Simulation summary

According to DFT-r2SCAN, CsLiTiF6 [Pbcn, no. 60] has a Ti quadrupolar coupling magnitude of 6.96 MHz and a highest ν_NQR(Ti) of 1.39 MHz.
According to r2SCAN+rVV10, CsHfCl14 [P1, no. 1] has a Hf quadrupolar coupling magnitude of 374 MHz and a highest ν_NQR(Hf) of 73.5 MHz.